First-principles data

Crystal  Functional  Calculated band gap Eg of YOBr [eV]
YOBr/Bi2Te3 bilayer  HSE06 with r2SCAN's spin-orbit shift  5.89